- AlHF₂ [C2/c]: r²SCAN mean linear thermal expansion coefficient at 300 K 18.87 10⁻⁶/K, mean Grüneisen parameter at 300 K 0.828, heat capacity at constant pressure at 300 K 62.28 J/(mol K), entropy at 298.15 K 55.00 J/(mol K)
- NbP [P6̄m2]: r²SCAN vibrational entropy (50 K) 1.4 J/(mol K), vibrational entropy (100 K) 8.4 J/(mol K), vibrational entropy (200 K) 27.6 J/(mol K), vibrational entropy (298 K) 43.4 J/(mol K), vibrational entropy (600 K) 75.6 J/(mol K), vibrational entropy (1000 K) 100.4 J/(mol K)
- Ti₂V [P2₁/m]: r²SCAN energy above hull 55 meV/atom, cohesive energy 4.63 eV/atom, states at Fermi level 1.13 per eV per atom, unenhanced Sommerfeld coefficient 7.98 mJ/(mol K²), density 4.95 g/cm³
- Au₅Zn₈:Pt,Pb (5 Pt_Au per 10 Au sites, 2 Pb_Zn per 16 Zn sites): r²SCAN (remark: it fails the test of stability) volume change on forming from the elements -2.31 %, heat of formation -0.279 eV/atom, energy above competing phases 0.091 eV/atom
- YNi₃Si₃ [I4/mmm]: r²SCAN energy above hull 3 meV/atom, cohesive energy 5.34 eV/atom, states at Fermi level 0.36 per eV per atom, unenhanced Sommerfeld coefficient 5.95 mJ/(mol K²), density 6.11 g/cm³
- ScZr₃Sb₂ [I4mm]: r²SCAN vibrational entropy (50 K) 21.6 J/(mol K), vibrational entropy (100 K) 72.6 J/(mol K), vibrational entropy (200 K) 156.0 J/(mol K), vibrational entropy (298 K) 211.8 J/(mol K), vibrational entropy (600 K) 313.2 J/(mol K), vibrational entropy (1000 K) 389.4 J/(mol K)
- FeRh₆Pt₅ [Immm]: r²SCAN energy above hull 30 meV/atom, cohesive energy 5.56 eV/atom, states at Fermi level 1.24 per eV per atom, unenhanced Sommerfeld coefficient 34.9 mJ/(mol K²), density 15.96 g/cm³, formation energy with spin-orbit coupling -0.088 eV/atom
- ErTi₂Ga₄ [I4/mmm], ε_biax = +0.5% in the (001) plane: PBEsol+DMFT electronic heat capacity coefficient γ 15.064 mJ/(mol K²)
- Ti₃NbC₄ [Cmmm]: r2SCAN+DMFT at 600 K with a fixed double counting magnetic ions' share of the states at the poorer edge of the gap by DMFT, taken as 0 if there is no gap or a wide band sets it 0.00 %, electronic heat capacity coefficient by DMFT 4.16 mJ/(mol K²)
- Ba₃Hf₂O₇ [I4/mmm]: r2SCAN, quasi-harmonic to first order, at constant pressure, with the electrons' part, if any heat capacity at constant pressure at 300 K by r2SCAN 258 J/(mol K)
- Cu₃ScO₃ [P2/c]: PET-MAD, harmonic, on a structure that the potential relaxed and DFT didn't ratio of the lowest phonon gap's upper edge to its lower (1 if there is no gap) by a learned potential 1, zero-point energy by a learned potential 54.6 meV per atom, vibrational entropy at 298 K by a learned potential 185.5 J/(mol K)
- behierite (BTaO₄): PET-OMAD-S (machine-learned potential) lowest optical phonon at the zone centre (negative if imaginary) 153.8 cm⁻¹, mean linear thermal expansion coefficient at 300 K 3.062 10⁻⁶/K, thermal expansion coefficient across the c axis at 300 K 3.292 10⁻⁶/K, thermal expansion coefficient along the c axis at 300 K 2.603 10⁻⁶/K, mean Grüneisen parameter at 300 K 0.894, heat capacity at constant pressure at 300 K 91.02 J/(mol K)
- Y₃Ru₂Au [P4/mmm], uniaxial [100] strain of -1.5%: PBEsol+DMFT electronic heat capacity coefficient γ 7.836 mJ/(mol K²)
- ordered In₀.₅Ga₀.₅Sn₂ [Immm]: r²SCAN energy above hull 172 meV/atom, cohesive energy 2.87 eV/atom, states at Fermi level 0.43 per eV per atom, unenhanced Sommerfeld coefficient 3.03 mJ/(mol K²), density 7.02 g/cm³, formation energy with spin-orbit coupling 0.176 eV/atom
- CuAgIrBr₆ [R3]: PBEsol+DMFT electronic heat capacity coefficient γ 28.440 mJ/(mol K²)
- Y₂Pd₃Ag₄ [C2/m]: r²SCAN energy above hull 66 meV/atom, cohesive energy 4.03 eV/atom, states at Fermi level 0.41 per eV per atom, unenhanced Sommerfeld coefficient 8.82 mJ/(mol K²), density 9.28 g/cm³
- amorphous TaCu: r²SCAN (remark: a learned potential made the glass; some cells are partly ordered) vibrational entropy at 300 K 4.49 k_B per atom, zero-point energy 27.0 meV/atom
- Ba6Bi2PS [P21/c]: r2SCAN+rVV10 energy above hull 61 meV/atom, cohesive energy 3.88 eV/atom, states at Fermi level 0.39 per eV per atom, unenhanced Sommerfeld coefficient 9.3 mJ/(mol K²), density 5.16 g/cm³, formation energy with spin-orbit coupling -1.370 eV/atom
- Co₄NiIr₄ [I4/mmm]: r²SCAN energy above hull 54 meV/atom, cohesive energy 5.74 eV/atom, states at Fermi level 0.99 per eV per atom, unenhanced Sommerfeld coefficient 20.97 mJ/(mol K²), density 15.8 g/cm³, formation energy with spin-orbit coupling 0.034 eV/atom
- (001)-oriented NiAu surface [P4/nmm], 13.9 Å thick film: PBEsol+DMFT electronic heat capacity coefficient γ 18.858 mJ/(mol K²)
- LiLa4AuO8 [Cmmm]: r²SCAN vibrational entropy (50 K) 25 J/(mol K), vibrational entropy (100 K) 92 J/(mol K), vibrational entropy (200 K) 227 J/(mol K), vibrational entropy (298 K) 335 J/(mol K), vibrational entropy (600 K) 556 J/(mol K), vibrational entropy (1000 K) 729 J/(mol K)
- RbNdTe₄ [P4/nbm]: r2SCAN+rVV10 isochoric heat capacity (50 K) 88.2 J/(mol K), isochoric heat capacity (100 K) 127.2 J/(mol K), isochoric heat capacity (200 K) 143.4 J/(mol K), isochoric heat capacity (298 K) 147.0 J/(mol K), isochoric heat capacity (600 K) 148.8 J/(mol K), isochoric heat capacity (1000 K) 149.4 J/(mol K)
- CuMn₅(PO₄)₆ [P1]: r2SCAN+U energy above hull 68 meV/atom, states at Fermi level 0.09 per eV per atom, unenhanced Sommerfeld coefficient 7.6 mJ/(mol K²), density 3.53 g/cm³
- Cd4Ge2O7(O3) [Imm2]: r2SCAN, harmonic ratio of the lowest phonon gap's upper edge to its lower (1 if there is no gap) by r2SCAN 1.05, zero-point energy by r2SCAN 62.8 meV per atom, vibrational entropy at 298 K by r2SCAN 410 J/(mol K)